Calculated properties

Q: What does r2SCAN give for Zn2TiO4 (zinc orthotitanate) (space group C2/m)?
A: The conventional cell volume is 157.5 Å³ and the number of formula units Z is 2.

Q: What does PBEsol give for ordered Sn0.25Si0.75O2 (space group C2)?
A: The conventional cell volume is 392.5 Å³, the number of atoms in the cell is 24 and the volume per atom is 16.36 Å³.

Q: What does r2SCAN+rVV10 give for TcOF2 (space group Cmc21)?
A: The conventional cell volume is 193.0 Å³, the number of atoms in the cell is 16 and the volume per atom is 12.06 Å³.

Q: What does r2SCAN give for Al8F48InNa6Rb17 (space group Immm)?
A: The conventional cell volume is 2395 Å³ and the number of atoms in the cell is 160.